Simulation summary

Within r2SCAN, FePb$_2$ (space group P4$_2$/mnm, #136) (remark: not the ground state) is found to have a heat of formation of 0.41 eV/atom. Rb$_2$MgTiS$_4$ (space group I$\bar{4}$, #82) was studied in r²SCAN+rVV10, where its E above hull equals 79 meV/atom, its cohesive energy (E$_{coh}$) equals 4.14 eV/atom and its density equals 2.71 g cm⁻³. Within PBEsol+D3, Ag2TeS3 (space group Cc) (remark: doubtful: it includes the strain energy of another functional's geometry) is found to have a heat of formation of -0.07 eV/atom. Fm-3m Al(111) on P63/mmc LaSeF(0001) was studied in r²SCAN+rVV10 with HSE06 band edges (remark: this method failed a lab check: a barrier's change between two metals on one substrate), where its n-type Schottky barrier height equals -0.0387 eV and its p-type Schottky barrier height equals 2.49 eV.